Simulation summary

r²SCAN predicts that tetragonal RaPb4WO8 in P-4n2 has a cell volume V of 579.6 Å³, a number of formula units Z of 2 and a volume per atom of 20.70 Å³.
r²SCAN+rVV10 predicts that monoclinic Cs2Li2CeSe4 in C2/m has a cell volume V of 525.8 Å³ and a number of atoms in the cell of 18.
BEEF-vdW gives rhombohedral RbBiCl6 in R-3m a cell volume V (hexagonal axes) of 871.5 Å³, a number of atoms in the cell of 24 and a volume per atom of 36.31 Å³.
HISS gives tetragonal TiCo2Al3 in P4/mmm a cell volume V (6 atoms) of 75.19 Å³.
PET-MAD-S 1.6 (machine-learned potential) predicts that trigonal BaCd2P2 in P-3m1 has a cell volume V of 128.8 Å³, a number of formula units Z of 1 and a volume per atom of 25.75 Å³.
non-SCC DFTB (tight binding) gives willemite-II Si3N4 in I-43d a cell volume V of 266.3 Å³ and a number of formula units Z of 4.
GGA-PBEsol gives Rh4Ir2AsP2 in I4mm a cell volume V (18 atoms) of 258.3 Å³.
MS0 gives cubic Ir2CuSn in Fm-3m a cell volume V (Z = 4) of 231.9 Å³.
PET-MAD-S 1.6 (machine-learned potential) gives trigonal Ge7Si in P3m1 a cell volume V of 180.5 Å³ and a number of atoms in the cell of 8.
GGA-PBEsol predicts that monoclinic Ag5Pb2O6 in C2/m has a cell volume V (Z = 2) of 404.3 Å³ and a volume per atom of 15.55 Å³.
r²SCAN+U predicts that spinel Mn2TiO4 in Fd-3m has a cell volume V (56 atoms) of 649.6 Å³.
MACE-MPA-0 (machine-learned potential) predicts that cubic Laves phase LaAl2 in Fd-3m has a cell volume V (24 atoms) of 538.8 Å³ and a volume per atom of 22.45 Å³.